Computed values

Ac3NiGa2O9 (space group P-3m1) by r2SCAN+U => ρ × λ (worst axis) 234 ×10⁻¹⁶ Ω m², current spin polarization 100 %